crystal	space group	theory	remark	magnetic moment per formula unit [μB]
Co-Pt compound CoPt3	R-3m	DFT (r2SCAN)	-	3.01
BiIrS (bismuth iridium sulfide)	P2_13	r2SCAN+D4	-	0.00
V2Be2SiB	Cmcm	DFT (r2SCAN)	-	0.00
Ta-Co-Al compound TaCo2Al2	Fmmm	DFT (r2SCAN)	another spin order may be lower	3.21